Calculations on Sb₂Ti₄O₁₁ (C2/m) with DFT-HSE06 yield an average distance between Sb and its 6 nearest neighbours of 2.416 Å.